First-principles data

Cu3 O3 V1 (space group P-3, #147) by r2SCAN+U -> formation energy -1.20 eV/atom